Simulation summary

Formula, Space group, Theory, Mean spins within spheres (Co) [μB]
Sc2TaCo2, "Immm, no. 71", r2SCAN, 0.43